## Nb4MoRh5 (Pmmm)
r2SCAN meta-GGA results
calculated bandgap: 0.00 eV

## Ir(111) on a SnO2(110) (rutile structure) substrate
r2SCAN+rVV10 results
equilibrium interfacial distance d0: 1.86 Å